Calculated properties

According to r2SCAN+rVV10, monoclinic Cu2RbCsSe2 in P21/m, monoclinic has a hole effective mass along the b axis of 0.23 m_e and a c-axis hole effective mass of 8.0 m_e.
According to r2SCAN+U+rVV10, CoRe2O8 in P-3m1 has a hole effective mass m_h* in the (001) plane of 4.2 m_e and a c-axis hole effective mass of 9.1 m_e.
According to r²SCAN, La3Ti2TaO11 in Pmc21 has a hole effective mass along [100] of 1.7 m_e, a c-axis hole effective mass of 16 m_e and a hole effective mass along the b axis of 46 m_e.
According to r2SCAN+rVV10, monoclinic YAgCsBr6 in C2, monoclinic has a hole effective mass along the b axis of 13 m_e, an effective hole mass m_h along the reciprocal axis a* of 28 m_e and a c-axis hole effective mass of 30 m_e.
According to r²SCAN, Au2InGaO6 in C2/c has a hole effective mass along the b axis of 0.88 m_e, a m_h* at 11° from [10−1] of 6.2 m_e and a m_h* at 29° from [101] of 20 m_e.
According to r²SCAN, tetragonal Ac2GeMoO8 in I-4, tetragonal has a hole effective mass m_h* in the (001) plane of 7.9 m_e and a c-axis hole effective mass of 7.2 m_e.
According to r2SCAN+rVV10, monoclinic CrKRbS3 in C2/c, monoclinic has a m* of holes at 17° from the c-axis of 1.4 m_e, a hole effective mass at 17° from the normal to the bc plane of 4.3 m_e and a hole effective mass along the b axis of 28 m_e.
According to r2SCAN+rVV10, monoclinic Cd2Cs2S3 in C2/m, monoclinic has a hole effective mass along the b axis of 0.63 m_e and a valence-band hole effective mass at an angle of 17° to the reciprocal axis c* of 3.8 m_e.
According to r2SCAN+U, rhombohedral Ni2BiYO6 in R3, rhombohedral has a hole effective mass m_h* in the (001) plane of 6.8 m_e and a c-axis hole effective mass of 4.7 m_e.
According to r2SCAN+rVV10, monoclinic C14H16N2OS in P21, monoclinic has a hole effective mass along the b axis of 5.7 m_e.
According to r2SCAN+rVV10, rhombohedral Sn3Sr14As12 in R3, rhombohedral has a hole effective mass m_h* in the (001) plane of 6.1 m_e and a c-axis hole effective mass of 1.6 m_e.
According to r²SCAN, monoclinic Bi2TeO5 in P21/c, monoclinic has a m_h* at 12° from [101] of 1.4 m_e, a hole effective mass along the b axis of 5.4 m_e and a m_h* at 4° from [10−1] of 13 m_e.
According to r2SCAN+rVV10, orthorhombic H3Br2I in Cmc21, orthorhombic has a c-axis hole effective mass of 0.49 m_e and a hole effective mass along the b axis of 0.53 m_e.
At the r2SCAN+rVV10 level, triclinic C5H8NO8PSr2 in P-1, triclinic shows a valence-band hole effective mass at an angle of 5° to the reciprocal axis c* of 12 m_e and a m_h* at 15° from [110] of 19 m_e.
According to r2SCAN+rVV10, Bi2Se2ICl in P3m1 has a hole effective mass m_h* in the (001) plane of 1.2 m_e and a c-axis hole effective mass of 4.8 m_e.
According to r2SCAN+rVV10, rhombohedral HfY3Cs3S8 in R-3m, rhombohedral has a hole effective mass m_h* in the (001) plane of 0.63 m_e and a c-axis hole effective mass of 14 m_e.
At the r²SCAN level, orthorhombic MnBeCsS3 in Cmcm, orthorhombic shows a c-axis hole effective mass of 0.60 m_e, a hole effective mass along [100] of 1.5 m_e and a hole effective mass along the b axis of 43 m_e.
At the r²SCAN level, monoclinic CrRbP2S7 in C2, monoclinic shows a m_h* at 13° from [101] of 2.7 m_e, a m* of holes at 20° from the c-axis of 6.2 m_e and a hole effective mass along the b axis of 16 m_e.
According to r2SCAN+rVV10, orthorhombic Mg3Rb2GeAs4 in C222, orthorhombic has a hole effective mass along the b axis of 0.47 m_e, a hole effective mass along [100] of 0.99 m_e and a c-axis hole effective mass of 1.4 m_e.
According to r2SCAN+rVV10, orthorhombic ZrAg2K2Se4 in C222, orthorhombic has a hole effective mass along the b axis of 0.64 m_e, a hole effective mass along [100] of 1.3 m_e and a c-axis hole effective mass of 1.3 m_e.
According to r2SCAN+rVV10, monoclinic C12H20MnN6O8S2 in C2/m, monoclinic has a hole effective mass along [100] of 5.4 m_e and a hole effective mass along the b axis of 29 m_e.
At the r2SCAN+rVV10 level, triclinic C10H12O2 in P-1, triclinic shows a m_h* at 4° from [110] of 2.8 m_e, a hole effective mass at 26 degrees from the crystallographic a direction of 4.8 m_e and a valence-band hole effective mass at an angle of 2° to the reciprocal axis c* of 6.2 m_e.
According to r2SCAN+rVV10, triclinic C15H10N2OS in P-1, triclinic has a m* of holes at 17° from the c-axis of 1.8 m_e, a hole effective mass at 22 degrees from the crystallographic a direction of 6.1 m_e and a hole effective mass at 6° from the normal to the ac plane of 31 m_e.
According to r2SCAN+rVV10, monoclinic USr2Tl3Se6 in C2/m, monoclinic has a valence-band hole effective mass at an angle of 5° to the reciprocal axis c* of 0.56 m_e, a hole effective mass along the b axis of 1.2 m_e and a hole effective mass at 5 degrees from the crystallographic a direction of 1.9 m_e.